First-principles data

At the r2SCAN+rVV10 level, a tetragonal Sr2Nb5O9 (001)/tetragonal AlGaAs2 (100) [zincblende (110)] junction (remark: this method failed a lab check: work of separation) shows a work of separation of 0.893 J/m². According to r2SCAN, Au2 Ni1 Zn1 [P4/mmm, tetragonal] has a bulk modulus of 162 GPa. According to HSE06, the (211) surface plane of La2 Mo1 O5 [I4/m, tetragonal] (4 O termination above MoO, from the bulk band edges) has a surface ionization energy of 5.22 eV. According to vdW-DF3-opt1, Cu1 Pd2 Sn1 [P4/mmm, tetragonal] has a theoretical band gap of 0.00 eV. According to r2SCAN, Sn2 Ti1 [Fddd, orthorhombic] has a states at the Fermi level per eV per atom of its element (Ti 3d) of 1.23, a states at the Fermi level per eV per atom of its element (Sn 5s) of 0.031 and a states at the Fermi level per eV per atom of its element (Sn 5p) of 0.33. According to r2SCAN+rVV10, Hf1 P1 S5 Tl1 [P-1, triclinic] has a bulk modulus of 20 GPa. According to r2SCAN+rVV10, C20H16N4O16Yb2 [P-1, triclinic] has a bulk modulus of 32 GPa. According to r2SCAN+rVV10 with HSE06 band edges, Bi-site Ni (Ni_{Bi}) in Ba1 Bi2 O4 [C2/m, monoclinic] (atomic position 4i: 0.43, 0, 0.74) has an emission width at 300 K (hole capture at charge -1) of 0.59 eV.